| Crystal | Space group | Functional | Result |
|---|---|---|---|
| H2AsPZrO6 | P3 | rVV10 | unit cell volume 141.8 Å³; number of atoms in the cell 11; volume per atom 12.89 Å³ |
| Zr3NiO | Cmcm | r²SCAN | unit cell volume (20 atoms) 320.8 Å³; volume per atom 16.04 Å³ |
| LiNiAl2 | Fm-3m | PET-OMat-S (machine-learned potential) | unit cell volume (16 atoms) 202.7 Å³; volume per atom 12.67 Å³ |
| wolframite nickel tungstate | - | r²SCAN | unit cell volume 127.2 Å³; number of formula units Z 2 |